NbTe<sub>4</sub>I (P-1) by r2SCAN+D4 → cell volume V (Z = 2) 411.4 Å³